DFT results

Q: What does DFT (r2SCAN) give for Pd2 Ti1 V5 (P-4m2)?
A: The states at the Fermi level is 0.97 per eV per atom.

Q: What does DFT (r2SCAN) give for La3 N6 V2 (I4/mmm)?
A: The states at the Fermi level is 0.25 per eV per atom.

Task: estimate the r2SCAN+rVV10 result for La4 Sb1 Te7 (P-4m2).
Answer: states at the Fermi level 0.16 per eV per atom

Q: What does r2SCAN+rVV10 give for Na1 Sb2 Te6 Tl3 (C2/m)?
A: The states at the Fermi level is 0.44 per eV per atom.

Task: estimate the DFT (r2SCAN) result for Rh3In3Sn (R-3m).
Answer: states at the Fermi level 0.44 per eV per atom

Task: estimate the r2SCAN+rVV10 result for Sb3Te2S (P-3m1).
Answer: states at the Fermi level 0.003 per eV per atom

Task: estimate the DFT (r2SCAN) result for Ca1 Sc1 Y2 (R3m).
Answer: states at the Fermi level 0.83 per eV per atom

Q: What does DFT (r2SCAN) give for Co1 Hf1 Rh4 Zn2 (P4/mmm)?
A: The states at the Fermi level is 0.63 per eV per atom.

Task: estimate the DFT (r2SCAN) result for Al16 Hf6 Pd7 (Fm-3m).
Answer: states at the Fermi level 0.22 per eV per atom

Q: What does DFT (r2SCAN) give for Pt1 Si1 Zr2 (Amm2)?
A: The states at the Fermi level is 0.88 per eV per atom.

Q: What does DFT (r2SCAN) give for Fe1 Rh5 Zn2 (I4/mmm)?
A: The states at the Fermi level is 0.59 per eV per atom.

Task: estimate the DFT (r2SCAN) result for Be1 Ge2 La1 (Cmcm).
Answer: states at the Fermi level 0.31 per eV per atom